1. Mn6Fe3NiGa2 (I-4m2): r²SCAN (remark: the magnetic order is undecided) net magnetic moment 0.45 μB per atom